DFT results

Crystal, Symmetry, Functional, E_form [eV atom⁻¹]
Sr₂BiNiO₆, "I4/m, No. 87", r²SCAN, -1.85